First-principles data

- MgGeAs2 (I-42d): HSE06 mean electron mass 0.10 m_e
- C16H16ClNO2 (P-1): r²SCAN+rVV10 mean electron mass 14.00 m_e